DFT-r2SCAN predicts that monoclinic CoNi₃Te₈ (space group C2/m) has a magnetic moment per formula unit of 0.00 μB.
DFT-PBEsol gives orthorhombic F₇KMn₂ (space group Cmmm) (remark: another spin order may be lower) a total spin moment of 8.0 μB/formula unit.